First-principles data

| compound | symmetry | method | remark | total magnetic moment [μB/formula unit] |
|---|---|---|---|---|
| Mn7 Na32 O32 Ta1 | P1 | r2SCAN+U | the magnetic order is undecided | 22.00 |
| Sr6ThO8 | Fm-3m | r2SCAN | - | 0.00 |
| Li11 Nb12 O36 | P1 | r2SCAN | the magnetic order is undecided | 1.00 |
| Ba3IrBr3 | Pm-3m | r2SCAN+rVV10 | - | 0.00 |
| Cu2 Ga2 Zn3 | Ibam | r2SCAN | - | 0.00 |
| As3 Ca1 Pt1 Y2 | P63/mmc | r2SCAN | - | 0.00 |
| Cd1 Mg1 Te4 Zn2 | I-42m | r2SCAN | - | 0.00 |
| Tl2NiCl5 | I4mm | mBJ | another spin order may be lower | 1.00 |
| I1 S8 Si2 Tb3 | C2/c | r2SCAN | 4f moments left out | 0.00 |
| GaAl(H2S)BrCl5·H2O | P21 | r2SCAN+rVV10 | - | 0.00 |
| Ca1 F6 Pb2 | P-62m | r2SCAN | - | 0.00 |
| Mg3 Pt1 | I4/mcm | r2SCAN | - | 0.00 |
| O18 Te1 Tl6 W2 | P3 | r2SCAN+rVV10 | - | 0.00 |
| Ba1 Lu1 O6 V2 | Cmmm | PBE+U | - | 0.00 |
| Ba2 Mn3 O8 | C2/m | r2SCAN+U | - | 0.00 |
| Cs1 S3 Y1 Zn1 | Cmcm | PBEsol | - | 0.00 |
| Mn1 Si2 Ta1 | Cmmm | r2SCAN | - | 0.00 |
| La1 Ru1 Si2 Tc1 | I-4m2 | r2SCAN | - | 0.00 |
| Ga1 Ge1 Li4 | P6/mmm | r2SCAN | - | 0.00 |
| Cu4 Ru1 Ti3 | P4/mmm | LDA (VWN) | - | 0.00 |
| B2 F2 Fe1 O3 | Cmc21 | r2SCAN+U | - | 0.00 |
| Os2CuAu2Al3 | P4/mmm | PBEsol | - | 0.00 |
| Cd12 Hg2 La2 Zn3 | C2/m | r2SCAN | - | 0.00 |
| γ′-tetrairon nitride | Pm-3m | rev-vdW-DF2 | - | 9.64 |
| Heusler VNi2Sn | Fm-3m | r2SCAN | other calculations of this phase find no net moment | 2.19 |
| Fe7 Mn1 | I4/mmm | r2SCAN | - | 22.35 |
| Ca1 O2 Tl2 | R-3m | rev-vdW-DF2 | - | 0.00 |
| Al5 As3 Se3 | Cm | HSE06 | - | 0.00 |
| AgGaGeSe4 | I-4 | r2SCAN+rVV10 | - | 0.00 |
| O2 Sr1 Tl2 | R-3m | HSE06 | - | 0.00 |
| C1 Ga2 Ta4 | Pbam | r2SCAN | - | 0.00 |
| Nb2InC MAX phase | P63/mmc | r2SCAN | - | 0.00 |